Calculated properties

formula & symmetry & theory & cell volume per atom [Å3/atom] \\
\hline
Sr₂InPuO₆ & P2₁/c & r²SCAN+U & 14.6 \\